DFT results

[r2SCAN] BiCaO4Tl in Imma, No. 74: electric field gradient (EFG) Vzz at bismuth nuclei = -9.90 ×10²¹ V/m², (Vxx − Vyy)/Vzz at the Bi site = 0.38, size of the Bi NMR quadrupolar coupling CQ = 101 MHz, Bi NQR frequency ν_NQR (highest line) = 16.6 MHz
[r2SCAN] calcium bichromate (CaCr2O7) in P21, No. 4: hole band mass in a direction inclined at 2° to [100] = 13 m0, effective mass of holes in the b direction = 16 m0
[r2SCAN] ZrNi2B2 in I4/mmm: density = 7.43 g/cc, decomposition energy ΔEd (compound minus competing phases) = 29 meV atom⁻¹, E_coh per atom = 6.14 eV/atom, total DOS at the Fermi energy = 0.55 per eV per atom
[rev-vdW-DF2] In5Rh2 in C2/m, No. 12: ΔHf = -0.26 eV/atom
[dielectric-dependent PBE0] a-TbO0.91N0.39/gallium arsenide insulator-semiconductor interface (remark: a learned potential made the glass; this method failed its lab check; 4f levels left out): computed gate dielectric bandgap = 3.197 eV
[r2SCAN] Cd2GeP4 in Pnma, No. 62, temperature: 600 K: phonon thermal conductivity = 2.2 W/mK, κL (isotopically pure) = 2.3 W/mK, lattice contribution to the thermal conductivity with 100 nm grains = 1.5 W/mK, phonon thermal diffusivity = 1.2 mm²/s, isochoric heat capacity Cv = 1.83 MJ/(m³ K), heat-capacity-weighted anharmonic linewidth-to-frequency ratio in percent = 2.8
[r2SCAN] Fe3Mn4N8Zn in P-4m2, No. 115: compression modulus = 162 GPa
[r2SCAN] BiC2Hf4 in R-3m, No. 166: ε2 at 3 eV excluding the intraband (Drude) term = 8.3, ε2 at 5 eV excluding the intraband (Drude) term = 8.6
[r2SCAN+U] F7Tl4V in C2/m, No. 12: V/N = 19.4 Å3/atom
[r2SCAN with HSE06 band edges] CuAl3As2Se2 in P-4m2, Se on As's site, in the growth that favours it most (remark: further charges may be stable): formation energy ΔEf with the Fermi level at the center of the bandgap = 0.76 eV
[r2SCAN+rVV10 and r2SCAN] Cd2SeTe in R3m, No. 160 (remark: signs depend on the cell's orientation): piezoelectric constant d15 = -4.2 pC/N, piezoelectric constant d22 = -2.5 pC/N, piezoelectric constant d31 = -1.8 pC/N, piezoelectric constant d33 = 4.2 pC/N
[r2SCAN+rVV10 with HSE06 band edges] TlRe3Se4Cl2 in P-1, Re vacancy, site 2i at 0.28 0.42 0.02, in the growth that favours it most: formation energy ΔEf with the Fermi level at the center of the bandgap = 2.68 eV
[r2SCAN with HSE06 band edges] calcium nitride fluoride (Ca2NF) in Fd-3m, No. 227, O(F), defect formation energy minimized over growth conditions (remark: further charges may be stable): formation energy (charge -1, Fermi level at VBM) = 1.56 eV
[r2SCAN] CaO9Ra3Ta2 in P-3m1, No. 164: electric field gradient (EFG) Vzz at calcium nuclei = -1.10 ×10²¹ V/m², (Vxx − Vyy)/Vzz at the Ca site = 0.00, size of the Ca NMR quadrupolar coupling CQ = 1.09 MHz, Ca NQR frequency ν_NQR (highest line) = 0.233 MHz, electric field gradient (EFG) Vzz at tantalum nuclei = 4.54 ×10²¹ V/m², (Vxx − Vyy)/Vzz at the Ta site = 0.00
[HSE06 + SOC] sodium bisulfide (NaSH) in P21/m, No. 11, electron carriers: (PF/τ)_max (300 K, abs(S) ≥ 100 μV/K) = 2.5 ×10¹⁰ W/(m K² s), (PF/τ)_max (600 K, abs(S) ≥ 100 μV/K) = 7.1 ×10¹⁰ W/(m K² s), (PF/τ)_max (900 K, abs(S) ≥ 100 μV/K) = 18 ×10¹⁰ W/(m K² s)
[r2SCAN] Bi3IrO7 in Cmcm, No. 63, V(Ir)^{0}, in the iridium-rich limit (remark: Another defect let the crystal relax to a form that is 6 meV per atom lower, so the crystal may be unstable, though in a metal so small a gain may come from the sampling of k-points): unrelaxed formation energy E_f = 8.36 eV
[r2SCAN] LiLa2ReO6 in P21/c: hull distance = 35 meV atom⁻¹, E_coh per atom = 6.26 eV/atom, density = 7.53 g/cc, formation energy E_f calculated with spin–orbit coupling (SOC) = -2.855 eV/atom
[r2SCAN] AlZn2 in P-3m1, No. 164: reflectivity at 450 nm = 84 %, reflectivity at 550 nm = 81 %, reflectivity at 633 nm = 83 %, reflectivity at 650 nm = 84 %
[HSE06] CeLa2O6Rb2 in C2/m, No. 12: computed VBM–CBM gap = 4.32 eV
[PET-OMAD-S (machine-learned potential)] Ag4AlCu3 in I4/mmm, No. 139: compression modulus = 124 GPa
[r2SCAN] gallium(III) phosphide (GaP), Hf hopping between interstitial positions, net charge +4: E_mig for 3D diffusion = 2.31 eV
[HSE06+D3(BJ)] Cu2O4P2Te2Y in I4/mmm, No. 139: near-Fermi-level density of states (DOS, window half-width ≈ 0.4 eV) = 0.179 states/eV per atom
[r2SCAN + SOC] CuIn3Sb2Te2 in P-4m2, No. 115 (remark: The undoped crystal's own electrons and holes change the coefficient by 10 μV/K or more up to 10¹⁹ per cm³ at 300 K, up to 10¹⁹ at 600 K and up to 10²⁰ at 900 K, and the second set's often at heavier doping and lower temperature too. Those values, of which some even have their sign reversed, hang on the gap, and on giving electrons and holes the same relaxation time. r2SCAN usually makes a gap too narrow): Seebeck coefficient S (undoped, DOS scattering, 300 K) = -24 uV/K, Seebeck coefficient S (undoped, DOS scattering, 600 K) = -11 uV/K, Seebeck coefficient S (undoped, DOS scattering, 900 K) = -8 uV/K
[r2SCAN] Fe4VY in F-43m, No. 216: reflectivity at 450 nm = 56 %, reflectivity at 550 nm = 62 %, reflectivity at 633 nm = 65 %, reflectivity at 650 nm = 64 %